DFT results

With r²SCAN+U, we obtain for CrO₆Ti₂ (No. 12) a net moment of 2.00 μB/formula unit.